First-principles data

Crystal & Space group & Case & Functional & Remark & Result \\
\hline
Ba3Zr2O7 & I4/mmm & - & r2SCAN & - & magnetic moment per atom 0.00 μ_B/atom \\
tetragonal Pd$_7$Mo & I4/mmm & - & PET-MAD-S 1.6 (machine-learned potential) & - & G$_{VRH}$ 65.08 GPa; VRH Young's modulus 174.4 GPa; elastic stiffness constant C$_{11}$ 241.8 GPa; elastic stiffness constant C$_{12}$ 144.0 GPa; elastic stiffness constant C$_{13}$ 156.2 GPa; elastic stiffness constant C$_{33}$ 236.1 GPa \\
rhombohedral W$_4$Nb & R$\bar{3}$m & - & r²SCAN+rVV10 & - & magnetic moment per atom 0.00 μ_B/atom \\
cubic niobium disulphide & Pa$\bar{3}$ & - & optPBE-vdW & - & atomic volume 19.1 Å3/atom \\
monoclinic vanadium dioxide fluoride & Cc & - & r²SCAN with spin–orbit coupling & - & electronic band gap at the r2SCAN+SOC level 1.82 eV \\
tetragonal Ti$_8$Hf & I4/mmm & - & r2SCAN & - & hafnium electric field gradient (V$_{zz}$) -1.86 ×10²¹ V/m²; Hf quadrupolar asymmetry parameter η$_Q$ 0.00; Hf quadrupolar coupling constant C$_Q$ (absolute value) 152 MHz; highest Hf NQR frequency 32.5 MHz \\
rhombohedral SnInTe & R$\bar{3}$m & holes & HSE06 with spin–orbit coupling & - & thermopower at 600 K for a doping level of 1e+18 cm⁻³ 152 uV/K; thermopower at 600 K for a doping level of 1e+19 cm⁻³ 245 uV/K; thermopower at 600 K for a doping level of 1e+20 cm⁻³ 108 uV/K \\
orthorhombic BiLaBaO$_4$ & Imma & - & r2SCAN & - & shear modulus of elasticity 24.6 GPa; Young's modulus 67.9 GPa; Poisson's ratio ν 0.38; D$_{calc}$ 6.51 g/cc; incompressibility K 94.4 GPa; elastic anisotropy index Aᵁ 1.0 \\
RbInSe & Cmcm & - & MACE-MPA-0 (machine-learned potential) & - & lowest zone-center optical phonon frequency (negative if imaginary) 35.34 cm-1 \\
Nb2Se9 & P-1 & P on Se's site, site 2i at 0.08 0.84 0.17, in the growth that favours it most & r²SCAN+rVV10 with HSE06 band edges & - & formation energy with the Fermi level at midgap 1.01 eV \\
orthorhombic AcY$_2$S$_4$ & Cmcm & - & r2SCAN & - & ρ × λ (worst axis) 99.4 ×10⁻¹⁶ Ω m² \\
trigonal Tb$_2$SiCl$_2$ & P$\bar{3}$m1 & B$_{Si}$ defect & r²SCAN+rVV10 with HSE06 band edges & 4f levels left out & (0/-) thermodynamic transition level above the valence band edge 0.03 eV; (0/-) thermodynamic transition level below the conduction band edge 0.16 eV \\
monoclinic Al$_4$Nb$_3$Ti$_2$ & C2/m & - & r2SCAN & - & bare Drude plasma energy 2.99 eV; unscreened plasma energy (minimum over polarisation directions) 2.55 eV; lowest plasmon energy 17.98 eV; absorptance averaged over the solar spectrum in the opaque limit 41 %; visible light transmission (VLT) through a 10 nm film 22 %; energy width ΔE of the hyperbolic window 0.00 eV \\
rhombohedral tantalum(IV) sulfide & R$\bar{3}$m & - & r²SCAN+rVV10 & - & bulk modulus B 49 GPa \\
cubic IrRuMnTi & F$\bar{4}$3m & - & r2SCAN & - & spectral position of the reflectivity minimum 650 nm; reflectance at the dip 55 % \\
amorphous Al95Sr5 oxide & - & - & r2SCAN & a learned potential made the glass & total dielectric constant (electronic + ionic) 9.309 \\
rhombohedral C3S & - & holes & r²SCAN with spin–orbit coupling & - & thermopower at 300 K for a doping level of 1e+18 cm⁻³ 673 uV/K; thermopower at 300 K for a doping level of 1e+19 cm⁻³ 475 uV/K; thermopower at 300 K for a doping level of 1e+20 cm⁻³ 281 uV/K; thermopower at 300 K for a doping level of 1e+21 cm⁻³ 104 uV/K \\
Ti2VO6 & P42/mnm & - & Meep, on r²SCAN+U with the gap of HSE06 & - & wire grid polarizer contrast ratio at 193 nm 31.6 dB; WGP transmission T (λ = 193 nm) 27 % \\
orthorhombic Sn$_2$Al$_2$Ca$_2$O$_9$ & Pbcn & Li$_{Ca}$ defect & DD-RSH-CAM & further charges may be stable & (0/-) thermodynamic transition level above the valence band edge 2.69 eV; (0/-) thermodynamic transition level below the conduction band edge 3.97 eV \\
monoclinic Sn$_2$PdSr$_2$ & C2/m & - & r2SCAN & - & C$_{46}$ 2.9 GPa \\
tetragonal Al$_9$Pt$_2$Ba & I4$_1$/amd & - & r2SCAN & - & closest Pt–Al contact distance 2.61 Å; closest Ba–Al contact distance 3.44 Å \\
monoclinic InRuCaGe$_2$ & P2$_1$/m & spin-paired calculation & r2SCAN & - & ΔH$_f$ -0.42 eV per atom \\
rhombohedral NbCu$_3$Se$_3$S & R3m & - & r2SCAN & - & isochoric specific heat capacity (298 K) 0.337 J/g·K \\
Ba2GeIr3O12 & R-3m & - & r2SCAN & - & 5p-projected electron count per Ba site in the occupied bands 5.9; occupied Ba 5p band center relative to the Fermi level -12.40 eV; 4s-projected electron count per Ge site in the occupied bands 0.5; occupied Ge 4s band center relative to the Fermi level -8.78 eV; 4p-projected electron count per Ge site in the occupied bands 0.9; occupied Ge 4p band center relative to the Fermi level -6.07 eV \\